Calculated properties

Task: estimate the r2SCAN result for LaMgPd4Sb2 [R-3m].
Answer: energy above the ground-state hull 80 meV atom⁻¹, cohesive energy 4.17 eV per atom, DOS at the Fermi level 0.38 per eV per atom, bare Sommerfeld coefficient 7.12 mJ/(mol K²), crystal density 8.75 g/cm^3 and SOC-corrected formation energy -0.770 eV per atom

Task: estimate the r2SCAN result for MgRuIrO6 [P-31c].
Answer: energy above the ground-state hull 89 meV atom⁻¹, cohesive energy 4.92 eV per atom, DOS at the Fermi level 0.41 per eV per atom, bare Sommerfeld coefficient 8.64 mJ/(mol K²), crystal density 7.53 g/cm^3 and SOC-corrected formation energy -1.365 eV per atom

Q: What does r2SCAN give for Ta2GaAl [Cmcm]?
A: The energy above the ground-state hull is 76 meV atom⁻¹, the cohesive energy is 5.87 eV per atom, the DOS at the Fermi level is 0.43 per eV per atom, the bare Sommerfeld coefficient is 4.08 mJ/(mol K²), the crystal density is 11.72 g/cm^3 and the SOC-corrected formation energy is -0.296 eV per atom.

Task: estimate the r2SCAN result for Zr3Fe8Zn [R3m].
Answer: energy above the ground-state hull 47 meV atom⁻¹, cohesive energy 4.79 eV per atom, DOS at the Fermi level 0.74 per eV per atom, bare Sommerfeld coefficient 20.9 mJ/(mol K²) and crystal density 7.60 g/cm^3

Task: estimate the r2SCAN result for ZrFeZn2 [Cmcm].
Answer: energy above the ground-state hull 180 meV atom⁻¹, cohesive energy 3.43 eV per atom, DOS at the Fermi level 0.67 per eV per atom, bare Sommerfeld coefficient 6.32 mJ/(mol K²) and crystal density 7.33 g/cm^3

Q: What does r2SCAN+rVV10 give for Rb2K3US6 [C2/m]?
A: The energy above the ground-state hull is 87 meV atom⁻¹, the cohesive energy is 3.78 eV per atom, the DOS at the Fermi level is 0.64 per eV per atom, the bare Sommerfeld coefficient is 18.1 mJ/(mol K²), the crystal density is 3.28 g/cm^3 and the SOC-corrected formation energy is -1.387 eV per atom.

Q: What does r2SCAN give for Hf2MoAl3 [R-3m]?
A: The energy above the ground-state hull is 0.0 meV atom⁻¹, the cohesive energy is 5.31 eV per atom, the DOS at the Fermi level is 0.61 per eV per atom, the bare Sommerfeld coefficient is 8.64 mJ/(mol K²), the crystal density is 8.47 g/cm^3 and the SOC-corrected formation energy is -0.456 eV per atom.

Task: estimate the r2SCAN result for Sc7PS5 [Cmcm].
Answer: energy above the ground-state hull 23 meV atom⁻¹, cohesive energy 5.46 eV per atom, DOS at the Fermi level 0.47 per eV per atom, bare Sommerfeld coefficient 14.3 mJ/(mol K²) and crystal density 3.56 g/cm^3

Task: estimate the r2SCAN result for Hf2Rh3In2 [R-3m].
Answer: energy above the ground-state hull 0.0 meV atom⁻¹, cohesive energy 5.64 eV per atom, DOS at the Fermi level 0.26 per eV per atom, bare Sommerfeld coefficient 4.34 mJ/(mol K²), crystal density 11.45 g/cm^3 and SOC-corrected formation energy -0.811 eV per atom

Task: estimate the r2SCAN result for Ga2V3O8 [Cmce].
Answer: energy above the ground-state hull 37 meV atom⁻¹, cohesive energy 5.67 eV per atom, DOS at the Fermi level 0.17 per eV per atom, bare Sommerfeld coefficient 5.1 mJ/(mol K²) and crystal density 5.04 g/cm^3

Q: What does r2SCAN give for ScZnAl [Imma]?
A: The energy above the ground-state hull is 15 meV atom⁻¹, the cohesive energy is 3.50 eV per atom, the DOS at the Fermi level is 0.73 per eV per atom, the bare Sommerfeld coefficient is 5.16 mJ/(mol K²) and the crystal density is 4.42 g/cm^3.

Q: What does r2SCAN give for Ti4VB6 [Cmmm]?
A: The energy above the ground-state hull is 78 meV atom⁻¹, the cohesive energy is 6.39 eV per atom, the DOS at the Fermi level is 0.49 per eV per atom, the bare Sommerfeld coefficient is 12.6 mJ/(mol K²) and the crystal density is 4.75 g/cm^3.

Q: What does r2SCAN+rVV10 give for VS4At [P-1]?
A: The energy above the ground-state hull is 24 meV atom⁻¹, the DOS at the Fermi level is 0.23 per eV per atom, the bare Sommerfeld coefficient is 3.18 mJ/(mol K²), the crystal density is 4.14 g/cm^3 and the SOC-corrected formation energy is -0.531 eV per atom.

Q: What does r2SCAN give for Pd7In [Fm-3m]?
A: The energy above the ground-state hull is 13 meV atom⁻¹, the cohesive energy is 4.13 eV per atom, the DOS at the Fermi level is 1.35 per eV per atom, the bare Sommerfeld coefficient is 25.44 mJ/(mol K²) and the crystal density is 11.59 g/cm^3.

Q: What does r2SCAN give for LaAuAl [Imm2]?
A: The energy above the ground-state hull is 0.0 meV atom⁻¹, the cohesive energy is 4.47 eV per atom, the DOS at the Fermi level is 0.52 per eV per atom, the bare Sommerfeld coefficient is 3.66 mJ/(mol K²), the crystal density is 8.48 g/cm^3 and the SOC-corrected formation energy is -0.848 eV per atom.

Q: What does r2SCAN give for LaRh2GeSb [P4/nmm]?
A: The energy above the ground-state hull is 19 meV atom⁻¹, the cohesive energy is 5.20 eV per atom, the DOS at the Fermi level is 0.55 per eV per atom, the bare Sommerfeld coefficient is 6.45 mJ/(mol K²), the crystal density is 8.88 g/cm^3 and the SOC-corrected formation energy is -0.953 eV per atom.

Q: What does r2SCAN give for Ta2MnAl3 [R-3m]?
A: The energy above the ground-state hull is 0.0 meV atom⁻¹, the cohesive energy is 5.35 eV per atom, the DOS at the Fermi level is 0.50 per eV per atom, the bare Sommerfeld coefficient is 7.02 mJ/(mol K²), the crystal density is 9.05 g/cm^3 and the SOC-corrected formation energy is -0.368 eV per atom.

Task: estimate the r2SCAN result for Ca3HfTa3N8 [R-3m].
Answer: energy above the ground-state hull 58 meV atom⁻¹, cohesive energy 6.46 eV per atom, DOS at the Fermi level 0.15 per eV per atom, bare Sommerfeld coefficient 5.2 mJ/(mol K²), crystal density 8.21 g/cm^3 and SOC-corrected formation energy -1.466 eV per atom

Q: What does r2SCAN give for Y2Pt3Zn [P6_3/mmc]?
A: The energy above the ground-state hull is 38 meV atom⁻¹, the cohesive energy is 5.58 eV per atom, the DOS at the Fermi level is 0.47 per eV per atom, the bare Sommerfeld coefficient is 6.66 mJ/(mol K²), the crystal density is 12.47 g/cm^3 and the SOC-corrected formation energy is -1.104 eV per atom.

Task: estimate the r2SCAN result for BaSr3Cu [Pm-3m].
Answer: energy above the ground-state hull 56 meV atom⁻¹, cohesive energy 2.24 eV per atom, DOS at the Fermi level 0.81 per eV per atom, bare Sommerfeld coefficient 9.55 mJ/(mol K²) and crystal density 3.21 g/cm^3

Q: What does r2SCAN give for La12Co5Bi [Immm]?
A: The energy above the ground-state hull is 57 meV atom⁻¹, the cohesive energy is 4.21 eV per atom, the DOS at the Fermi level is 0.79 per eV per atom, the bare Sommerfeld coefficient is 33.5 mJ/(mol K²), the crystal density is 6.91 g/cm^3 and the SOC-corrected formation energy is -0.146 eV per atom.

Task: estimate the r2SCAN result for Ca2Au3Al4Ge2 [Cmmm].
Answer: energy above the ground-state hull 0.0 meV atom⁻¹, cohesive energy 3.96 eV per atom, DOS at the Fermi level 0.30 per eV per atom, bare Sommerfeld coefficient 7.7 mJ/(mol K²), crystal density 6.93 g/cm^3 and SOC-corrected formation energy -0.664 eV per atom

Q: What does r2SCAN give for Ca4Ag2ZnGa [R-3m]?
A: The energy above the ground-state hull is 42 meV atom⁻¹, the cohesive energy is 2.61 eV per atom, the DOS at the Fermi level is 0.47 per eV per atom, the bare Sommerfeld coefficient is 8.88 mJ/(mol K²) and the crystal density is 4.30 g/cm^3.

Task: estimate the r2SCAN result for BaSrGe4 [Immm].
Answer: energy above the ground-state hull 89 meV atom⁻¹, cohesive energy 3.74 eV per atom, DOS at the Fermi level 0.40 per eV per atom, bare Sommerfeld coefficient 5.64 mJ/(mol K²) and crystal density 5.26 g/cm^3

Task: estimate the r2SCAN+rVV10 result for BaLa2Te3 [Immm].
Answer: energy above the ground-state hull 43 meV atom⁻¹, cohesive energy 4.92 eV per atom, DOS at the Fermi level 0.52 per eV per atom, bare Sommerfeld coefficient 7.38 mJ/(mol K²), crystal density 6.10 g/cm^3 and SOC-corrected formation energy -1.883 eV per atom

Q: What does r2SCAN give for RhPd5Au6 [Immm]?
A: The energy above the ground-state hull is 74 meV atom⁻¹, the cohesive energy is 3.90 eV per atom, the DOS at the Fermi level is 0.73 per eV per atom, the bare Sommerfeld coefficient is 20.6 mJ/(mol K²), the crystal density is 15.63 g/cm^3 and the SOC-corrected formation energy is -0.039 eV per atom.

Q: What does r2SCAN give for Ti6Sb2S [P-62m]?
A: The energy above the ground-state hull is 27 meV atom⁻¹, the cohesive energy is 4.76 eV per atom, the DOS at the Fermi level is 0.89 per eV per atom, the bare Sommerfeld coefficient is 18.81 mJ/(mol K²), the crystal density is 6.07 g/cm^3 and the SOC-corrected formation energy is -0.743 eV per atom.

Q: What does r2SCAN give for AuSbS [P213]?
A: The energy above the ground-state hull is 103 meV atom⁻¹, the cohesive energy is 3.05 eV per atom, the DOS at the Fermi level is 0.62 per eV per atom, the bare Sommerfeld coefficient is 4.38 mJ/(mol K²), the crystal density is 8.44 g/cm^3 and the SOC-corrected formation energy is -0.074 eV per atom.

Q: What does r2SCAN give for TiWB2 [Amm2]?
A: The energy above the ground-state hull is 11 meV atom⁻¹, the cohesive energy is 7.08 eV per atom, the DOS at the Fermi level is 0.18 per eV per atom, the bare Sommerfeld coefficient is 1.72 mJ/(mol K²), the crystal density is 10.27 g/cm^3 and the SOC-corrected formation energy is -0.813 eV per atom.

Task: estimate the r2SCAN result for Ti3V3Pt2 [R32].
Answer: energy above the ground-state hull 0.0 meV atom⁻¹, cohesive energy 5.54 eV per atom, DOS at the Fermi level 0.68 per eV per atom, bare Sommerfeld coefficient 12.80 mJ/(mol K²), crystal density 9.66 g/cm^3 and SOC-corrected formation energy -0.619 eV per atom

Q: What does r2SCAN give for Pd4Cu3Si [I4/mmm]?
A: The energy above the ground-state hull is 31 meV atom⁻¹, the cohesive energy is 4.42 eV per atom, the DOS at the Fermi level is 0.30 per eV per atom, the bare Sommerfeld coefficient is 5.60 mJ/(mol K²) and the crystal density is 10.17 g/cm^3.

Task: estimate the r2SCAN result for Ra3EuTa2O9 [P-3m1].
Answer: energy above the ground-state hull 0.0 meV atom⁻¹, cohesive energy 6.43 eV per atom, DOS at the Fermi level 0.17 per eV per atom, bare Sommerfeld coefficient 6.0 mJ/(mol K²), crystal density 9.40 g/cm^3 and SOC-corrected formation energy -3.220 eV per atom